{"compound": "rhombohedral intermetallic LaPdCuZn", "space_group": "#160", "method": "DFT-PBEsol", "cell volume (hexagonal axes) [Å³]": 232.7, "number of formula units Z": 3}
{"compound": "tetragonal intermetallic SrYGa4", "space_group": "#119", "method": "DFT-PBEsol", "cell volume (12 atoms) [Å³]": 265.8}
{"compound": "zinc-blende BeS", "space_group": "#216", "method": "optPBE-vdW", "volume of the unit cell (8 atoms) [Å³]": 117.2}
{"compound": "monoclinic In2S2Se", "space_group": "#9", "method": "r²SCAN+SOC", "cell volume [Å³]": 563.7, "number of formula units Z": 4, "volume per atom [Å³]": 28.19}
{"compound": "NiAl2", "space_group": "I4/mmm", "method": "DFT-PBEsol", "conventional cell volume (Z = 4) [Å³]": 178.0}
{"compound": "orthorhombic LaSO", "space_group": "#64", "method": "PET-OMAD-S (machine-learned potential)", "cell volume (Z = 8) [Å³]": 460.8}
{"compound": "tetragonal PbAcO2Br", "space_group": "#107", "method": "r²SCAN+rVV10", "volume of the conventional unit cell (Z = 2) [Å³]": 225.2}
{"compound": "tetragonal intermetallic PtHg", "space_group": "#123", "method": "r²SCAN+rVV10", "unit-cell volume [Å³]": 34.61, "number of formula units Z": 1}